NiAs-type PtSb in P63/mmc by PBE -> volume of the conventional unit cell (4 atoms) 85.67 Å³